KMoO2(AsO4) in Pnma, calculated at 300 K
functional: DFT (r2SCAN)
Λ_median of heat-carrying phonons: 4.0 nm
median group velocity vg of the heat carriers: 2.2 km/s
median τph (heat carriers): 1.9 ps

NbCu3Po4 in P-43m
functional: r²SCAN+rVV10
remark: with spin-orbit coupling
energy above the convex hull of competing phases: 85 meV/atom

Ce3CuGeS7 in P63
functional: r²SCAN shifted to the HSE06 gap
long-wavelength limit of the optical refractive index n∞: 2.40
ε∞: 5.78
real part of the complex refractive index at 589 nm: 2.50
birefringence Δn at long wavelengths: 0.055
birefringence at 589 nm: 0.057
Abbe coefficient: 17

CdTe, Be_i diffusion, q = +2
functional: hybrid DFT (HSE06)
remark: this method missed its lab check
migration barrier in all three dimensions: 0.78 eV

Sc5Ir4Ga in P4/mmm
functional: DFT (r2SCAN)
calculated band gap including spin-orbit coupling: 0.00 eV

NiPd2Te4 in C2/m
functional: DFT (r2SCAN)
CIE 1976 lightness: 85
CIE a*: 0.00
CIE b*: 7
CIE 1976 a,b chroma: 7

Ti4Te3Se in C2
functional: DFT-PBEsol
GH: 65.49 GPa
VRH Young's modulus: 163.3 GPa
Poisson's ratio (Hill): 0.247
polycrystalline longitudinal sound velocity: 5.290 km/s
vt (polycrystal): 3.067 km/s
θD^el: 376.6 K

CuZn2AlS4 in I-42m
functional: hybrid DFT (HSE06)
BTE-calculated κ_latt in the direction of easiest heat flow at 300 K (DFT-HSE06): 11.52 W/m·K

CuIn4 in P4/mmm
functional: DFT (r2SCAN)
CIE 1976 lightness: 93
CIE a*: 0.00
CIE b*: -1
CIE 1976 a,b chroma: 1

CaSi/InAlAs2 (110) interface
functional: DFT (r2SCAN)
interface energy: -0.797 J/m^2

MgAg2Ga3 in Pmc21
functional: DFT (r2SCAN)
unscreened plasma frequency: 5.93 eV
Fermi-surface rms average of vF: 8.82 ×10⁵ m/s
ρλ: 13.1 ×10⁻¹⁶ Ω m²
lowest plasma frequency ωp: 5.67 eV
highest plasma frequency ωp in any direction: 6.36 eV
best-axis ρλ: 11.2 ×10⁻¹⁶ Ω m²

melilite-type Pr2Be2GeO7, (201) surface plane, a half layer of O termination above a half layer of O and O
functional: DFT (r2SCAN)
remark: 4f levels left out
energy of filled surface states above the top of the valence band: 0.27 eV
empty surface state depth below EC: 0.56 eV
direction-averaged surface stress (tensile positive): 1.6 N/m

Ta8Al in I4/mmm
functional: DFT (r2SCAN)
lowest Γ-point phonon frequency excluding acoustic modes (imaginary reported as negative): 67.05 1/cm

CaTiTaVCo2RuSb4 in R3m, temperature: 300
functional: Boltzmann equation in PET-MAD, on a structure that the potential relaxed and DFT didn't
MLIP-BTE fraction of phonon thermal conductivity arising from intermode tunneling at 300 K: 2.92 %
relative weight of the four-phonon channel in the scattering of phonons that carry heat, from MLIP-based Boltzmann transport at 300 K: 6.1 %
mean free path above which phonons carry half of the heat at 300 K (Boltzmann transport, machine-learned potential): 40.0 nm
MLIP lattice thermal conductivity in the a direction at 300 K from the phonon BTE: 6.50 W/m·K
lattice contribution to the thermal conductivity along b at 300 K (Boltzmann transport, ML interatomic potential): 6.50 W/m·K
lattice thermal conductivity along the c axis at 300 K (BTE, MLIP): 2.20 W/m·K

Cs2LiAl3F12 in R-3m, electrons
functional: HSE06 + SOC
maximum PF/τ at 300 K: 3.0 ×10¹⁰ W/(m K² s)
maximum PF/τ at 600 K: 8.2 ×10¹⁰ W/(m K² s)
maximum PF/τ at 900 K: 15 ×10¹⁰ W/(m K² s)

YAuZn4 in Cmcm
functional: DFT (r2SCAN)
⟨q_Bader⟩(Y): 1.68 e
⟨q_Bader⟩(Au): -1.17 e
⟨q_Bader⟩(Zn): -0.13 e